Calculated properties

Task: estimate the PET-OMat-S (machine-learned potential) result for CdClCs₂I₃ [Immm].
Answer: bulk modulus 12 GPa

Q: What does DFT-r2SCAN give for Ti2PdPtCu2In2 [P-4m2]?
A: The bulk modulus is 154 GPa.

Q: What does DFT-r2SCAN give for GaMgNiSc [F4̄3m]?
A: The bulk modulus is 91 GPa.

Q: What does DFT-r2SCAN give for ordered Sn₀.₂₅Ge₀.₇₅O₂ [Immm]?
A: The bulk modulus is 234 GPa.

Q: What does r²SCAN+rVV10 give for Cl₅NSi₂ [P2₁/c]?
A: The bulk modulus is 9 GPa.

Task: estimate the r²SCAN+rVV10 result for O₆Si₂Ti [C2].
Answer: bulk modulus 26 GPa

Task: estimate the DFT-r2SCAN result for CGe₂La₂Ni₂ [C2/m].
Answer: bulk modulus 81 GPa

Q: What does DFT-r2SCAN give for SrCa2WO6 [R3]?
A: The bulk modulus is 111 GPa.